First-principles data

According to r²SCAN, TiMnPtIn in F-43m, #216 (remark: doubtful) has a density of states within about 0.2 eV of the Fermi energy of 1.168 states/eV per atom, a ⟨v_F⟩ of 2.641 10⁵ m/s, a spin polarization ratio near the Fermi energy of -58.30 % and a maximum site-projected spin moment of 3.636 Bohr magnetons.
According to r²SCAN, La2Ni3Al5 in Cmc2_1, #36 has a density of electronic states at ε_F of 0.65 per eV per atom.
At the Boltzmann equation in PET-MAD, on a structure that the potential relaxed and DFT didn't level, CaV2O6 in C2/m, #12 (temperature: 300) shows an average lattice thermal conductivity at 300 K from the Boltzmann transport equation with a machine-learned potential of 2.96 W/m-K, a maximum directional lattice thermal conductivity κ_lat at T = 300 K (BTE with MLIP force constants) of 4.68 W/m-K, a phonon thermal conductivity κ_ph in the direction where it is lowest, from the Boltzmann equation with an ML potential at 300 K of 1.55 W/m-K, a max-to-min anisotropy ratio of the phonon thermal conductivity at 300 K from BTE calculations with a machine-learned force field of 3.03, a mean lattice contribution to the thermal conductivity at 300 K with all elements monoisotopic (Boltzmann equation, machine-learnt potential) of 2.97 W/m-K and an average phonon linewidth as a percentage of frequency at 300 K from a BTE calculation with a machine learning potential (MLP) of 5.74 %.
At the r²SCAN+rVV10 level, FrTl2Cl3 in I4/mmm, #139 shows an energy above the convex hull of 72 meV atom⁻¹, a calculated density of 5.61 g/cc and a formation energy with SOC of -1.434 eV atom⁻¹.
According to r²SCAN with HSE06 band edges, a Mg antisite on the Si site in akimotoite (MgSiO3) (remark: further charges may be stable) has a charge-state transition level (-/2-) referenced to the VBM of 2.93 eV and a charge-state transition level (-/2-) under the CBM of 5.20 eV.
According to r²SCAN+rVV10, Rb5LiSb2 in P6_3/mmc, #194 has a Li–Sb nearest-neighbor distance of 2.61 Å, a Rb–Li nearest-neighbor distance of 3.63 Å and a Rb–Sb nearest-neighbor distance of 3.64 Å.
According to r²SCAN, CaIr2GaGe in P4/nmm has a principal EFG component V_zz at the Ca site of 0.92 ×10²¹ V/m², an EFG asymmetry parameter η at the Ca site of 0.00, a modulus of the calcium nuclear quadrupole coupling e²Qq/h of 0.907 MHz, a maximum calcium nuclear quadrupole resonance (NQR) frequency of 0.194 MHz, a principal EFG component V_zz at the Ga site of -1.41 ×10²¹ V/m² and an EFG asymmetry parameter η at the Ga site of 0.00.
According to r²SCAN+rVV10, Na2Ni2NpTe4 in C2/m, #12 has a modulus of the nickel nuclear quadrupole coupling e²Qq/h of 17.4 MHz and a maximum nickel nuclear quadrupole resonance (NQR) frequency of 9.44 MHz.
According to r²SCAN+rVV10, La5SbTe4 in I4/mmm, #139 has an enthalpy of formation of -1.79 eV atom⁻¹.
According to r²SCAN, CaGaGe in P63/mmc has an enthalpy of formation of -0.62 eV atom⁻¹.
According to rVV10, 1T-Sc2CCl2 in P-3m1, #164 has a K_0 of 50 GPa.
According to HISS+SOC, tetragonal AgInSe2 has a calculated energy gap of 1.35 eV. Experimentally, AgInSe2 (I-42d) has a band gap of 1.2 eV (chalcopyrite, 298 K).